Computed values

We ran r²SCAN on otavite (cadmium(II) carbonate) (R3̄c) (absolute temperature 600 K) and found that its grain-interior phonon thermal conductivity parallel to a at 100 nm grain size is 2.0 W/(m·K), its single-grain lattice thermal conductivity κl (b axis, 100 nm grain) is 2.0 W/(m·K) and its lattice thermal conductivity along the c axis within a single 100 nm grain is 1.7 W/(m·K).